Q: What does r2SCAN give for Y₃GaSi₃ (space group Imm2)?
A: The plasma frequency is 3.17 eV, the rms Fermi velocity is 4.78 ×10⁵ m/s, the resistivity times mean free path is 24.6 ×10⁻¹⁶ Ω m², the lowest plasma frequency is 2.44 eV, the highest plasma frequency is 4.22 eV and the resistivity times mean free path along best axis is 13.7 ×10⁻¹⁶ Ω m².